{"compound": "BaBeO2", "space_group": "Cmce", "method": "r²SCAN", "net spin moment [μB/atom]": 0.00}
{"compound": "ScFeCoB2", "space_group": "I-4m2", "method": "r²SCAN", "unscreened plasma energy of the conduction electrons [eV]": 4.14, "minimum principal-axis bare plasma energy ħω_p,min [eV]": 3.91, "ħω of the lowest plasmon [eV]": 19.67, "plasmonic FOM (−Re ε/Im ε) at 633 nm": 0.17, "solar-weighted absorptance of an optically thick sample [%]": 41, "luminous transmittance T_lum for a 10 nm thin film [%]": 22}
{"compound": "wurtzite ZnO", "space_group": "P6_3mc", "system": "Cu-Zn pair (Cu_Zn–Zn_i)", "method": "HSE", "E_bind (energy cost of separating the pair) for Cu_Zn^0 + Zn_i^2+ + e⁻ ⇌ (Cu_Zn–Zn_i)^+ [eV]": 2.53}
{"compound": "ottemannite Sn2S3", "space_group": "Pnma", "system": "Br replacing S (Br_S), site 4c at 0.28 0.25 0.71", "method": "HSE", "remark": "further charges may be stable", "E(+/-) - E_VBM [eV]": 1.00, "E_CBM - E(+/-) [eV]": 0.33}
{"compound": "MoSbF6", "space_group": "R-3", "method": "r²SCAN", "volume [Å3/atom]": 15.5}
{"compound": "KCuPuTeS2", "space_group": "P21/m", "method": "r2SCAN+rVV10", "nearest-neighbour bond length d(Cu–S) [Å]": 2.35, "nearest-neighbour bond length d(Cu–Te) [Å]": 2.62, "nearest-neighbour bond length d(Pu–S) [Å]": 2.70, "nearest-neighbour bond length d(K–S) [Å]": 3.19}
{"compound": "InGa2Bi2", "space_group": "P4/mbm", "method": "r2SCAN+rVV10", "unscreened plasma energy of the conduction electrons [eV]": 6.05, "minimum principal-axis bare plasma energy ħω_p,min [eV]": 5.05, "ħω of the lowest plasmon [eV]": 13.37, "plasmonic FOM (−Re ε/Im ε) at 633 nm": 1.0, "solar-weighted absorptance of an optically thick sample [%]": 18, "luminous transmittance T_lum for a 10 nm thin film [%]": 9}
{"compound": "MnGeO3 ilmenite", "method": "the RPA on formation and cohesion (on r2SCAN's orbitals)", "RPA cohesive energy [eV atom⁻¹]": 4.71}